Calculated properties

Mg3CdTe4 (space group P-43m, no. 215) was studied in HSE06, where its unit cell volume (8 atoms) equals 272.6 Å³.
Ba6Ga2O8(O2) (space group I4/m) was studied in r2SCAN, where its cell volume V (Z = 2) equals 643.3 Å³.
Within PET-OMAD-S (machine-learned potential), wurtzite CdTe (space group P63mc) is found to have a unit cell volume of 137.1 Å³ and a number of formula units Z of 2.
HfZr2S3Se3 (space group R3, no. 146) was studied in r2SCAN+D3(BJ), where its volume of the conventional unit cell (hexagonal axes) equals 648.1 Å³ and its number of atoms in the cell equals 27.
Within SevenNet-0 (machine-learned potential), BaHgF4 (space group P4/mmm) is found to have a unit cell volume of 107.0 Å³, a number of atoms in the cell of 6 and a volume per atom of 17.84 Å³.
Within rev-vdW-DF2, In5Ga3Se8 (space group P3m1, no. 156) is found to have a volume of the unit cell of 447.3 Å³ and a number of atoms in the cell of 16.
Within PBE, Na3Ir4Si4 (space group I-43m, no. 217) is found to have a unit-cell volume of 405.9 Å³ and a number of atoms in the cell of 22.
Within HSE03+SOC, CoGa2Al6 (space group P-62m, no. 189) is found to have a volume of the conventional unit cell of 142.3 Å³, a number of atoms in the cell of 9 and a volume per atom of 15.82 Å³.
orthorhombic MgGeN2 (space group Pna2_1, no. 33) was studied in PBEsol, where its volume of the conventional unit cell (16 atoms) equals 188.7 Å³.
MnFe3 (space group P4/mmm, no. 123) was studied in MEAM (force field), where its cell volume (4 atoms) equals 47.40 Å³ and its volume per atom equals 11.85 Å³.
CuZn9O10 (space group P1, no. 1) was studied in r2SCAN, where its volume of the conventional unit cell equals 235.2 Å³ and its number of formula units Z equals 1.
TiNb (space group Fd-3m) was studied in LDA, where its volume of the conventional unit cell equals 266.3 Å³ and its number of atoms in the cell equals 16.
Within r2SCAN, Zr3Ni4Ge4 (space group Immm) is found to have a unit cell volume of 329.3 Å³, a number of formula units Z of 2 and a volume per atom of 14.97 Å³.
YZr2CuGa2 (space group Cmcm, no. 63) was studied in r2SCAN, where its unit cell volume equals 483.4 Å³, its number of formula units Z equals 4 and its volume per atom equals 20.14 Å³.
zincblende AgBr was studied in GFN1-xTB (tight binding), where its unit cell volume (Z = 4) equals 253.0 Å³.
Within r2SCAN, Bi4Ta3O14 (space group C2/c, no. 15) is found to have a conventional cell volume (Z = 4) of 1178 Å³.